Crystal	Space group	System	Functional	Result
In2Ta3Te6	R32	-	r2SCAN+rVV10	In 5s orbital occupancy per atom 1.8; centroid of the occupied In 5s PDOS (E_F = 0) -4.03 eV; In 5p orbital occupancy per atom 1.3; Ta 5d orbital occupancy per atom 4.2; centroid of the occupied Ta 5d PDOS (E_F = 0) -2.27 eV; Te 5s orbital occupancy per atom 1.7
tetragonal La3ZnGa2	P4/mmm, No. 123	-	HSE06 hybrid DFT	minimum optical phonon frequency ω_min at the Γ point (imaginary modes negative) 60.14 cm-1
tetragonal Y2CdGe2	P4/mbm, No. 127	p-type carriers	HSE06 + spin-orbit coupling	peak τ-scaled power factor σS²/τ at 600 K 0.066 ×10¹⁰ W/(m K² s); peak τ-scaled power factor σS²/τ at 900 K 0.92 ×10¹⁰ W/(m K² s)
wurtzite MgS	P6_3mc, No. 186	started as wurtzite	GGA-PBEsol	calculated lowest direct bandgap 3.314 eV